{"formula": "SnGeS3(110)", "sg": "P2_1/c, monoclinic", "case": "terminated by Sn over S", "xc": "r2SCAN+rVV10", "specific surface energy [J m⁻²]": 0.33}
{"formula": "PdCu4Zn15", "sg": "P4/mmm, tetragonal", "xc": "r2SCAN", "electronic density of states at the Fermi level N(EF) [per eV per atom]": 0.20}
{"formula": "TiRhPtGa", "sg": "I-4m2, tetragonal", "xc": "r2SCAN", "electric field gradient Vzz at Ti [×10²¹ V/m²]": -1.14, "Ti-site field-gradient asymmetry parameter": 0.00, "absolute value of eQV_zz/h at the titanium nucleus [MHz]": 6.80, "highest pure quadrupole resonance frequency of titanium [MHz]": 1.46, "electric field gradient Vzz at Rh [×10²¹ V/m²]": -2.50, "Rh-site field-gradient asymmetry parameter": 0.00}
{"formula": "V3B", "sg": "Cmcm", "xc": "r2SCAN", "density [g/cc]": 6.09, "energy relative to the most stable decomposition products [meV atom⁻¹]": 47, "E_coh per atom [eV per atom]": 5.50, "N(EF) [per eV per atom]": 0.89}
{"formula": "C3H10Cl2N2O4", "sg": "P-1, triclinic", "xc": "r2SCAN+rVV10", "45 component of the elastic stiffness tensor in Voigt notation [GPa]": 0.3, "46 component of the elastic stiffness tensor in Voigt notation [GPa]": -0.8, "56 component of the elastic stiffness tensor in Voigt notation [GPa]": -0.3}
{"formula": "MnZrS3", "sg": "P2_1/m, monoclinic", "case": "at 600 K", "xc": "r2SCAN", "cubic anharmonicity of the forces at classical thermal amplitudes as a percentage of the harmonic term": 22, "% of heat-carrying phonon scattering from 4ph processes": 11, "percentage contribution of tunneling to thermal conductivity": 18}
{"formula": "calcite-type MgCO3", "case": "at 600 K", "xc": "r2SCAN", "median mean free path of heat-carrying phonons [nm]": 9.1, "median vg of heat-carrying phonons [km s⁻¹]": 4.1, "median τph (heat carriers) [ps]": 2.2}
{"formula": "InMoO4", "sg": "C2/c, monoclinic", "case": "at 300 K", "xc": "r2SCAN+U", "κph [W m-1 K-1]": 5.0, "isotopically pure lattice thermal conductivity [W m-1 K-1]": 5.0, "κL at 100 nm grain size [W m-1 K-1]": 3.8, "phonon thermal diffusivity Dph [mm²/s]": 1.8, "volumetric specific heat at constant volume [MJ/(m³ K)]": 2.74, "anharmonic linewidth/frequency (heat-capacity-weighted, %)": 2.6}
{"formula": "TmCuB5O10", "sg": "Ibam", "case": "at 300 K", "xc": "r2SCAN", "frequency below which phonons contribute 50% of κL [cm^-1]": 85, "frequency below which phonons contribute 90% of κL [cm^-1]": 392}
{"formula": "AgCr(SO4)2", "sg": "C2/m, monoclinic", "xc": "r2SCAN+rVV10", "average volume per atom [Å3/atom]": 12.1}
{"formula": "In0.0625Al0.6875Ga0.25As/AlxGa1−xAs (x = 0.875), coherently strained to (001)-oriented GaAs", "xc": "HSE06+SOC", "band offset CBM(second layer) − CBM(first layer) [eV]": -0.088, "band offset VBM(first layer) − VBM(second layer) [eV]": 0.133, "calculated Eg(first layer) [eV]": 1.920, "calculated Eg(second layer) [eV]": 1.965}
{"formula": "Tl4PbBr6", "sg": "R-3c, rhombohedral", "xc": "r2SCAN+rVV10", "nearest-neighbour bond length d(Pb–Br) [Å]": 2.99, "nearest-neighbour bond length d(Tl–Br) [Å]": 3.29}